At the r2SCAN+rVV10 level, NpAgI₆ [C2/m] shows a cohesive energy of 2.83 eV/atom, a states at Fermi level of 0.25 per eV per atom, an unenhanced Sommerfeld coefficient of 4.64 mJ/(mol K²), a density of 5.82 g/cm³ and a formation energy with spin-orbit coupling of -0.722 eV/atom.
At the r2SCAN level, Mn4ZnGa3 [Pmmm] shows a cohesive energy of 3.06 eV/atom, a states at Fermi level of 0.52 per eV per atom, an unenhanced Sommerfeld coefficient of 9.84 mJ/(mol K²) and a density of 7.24 g/cm³.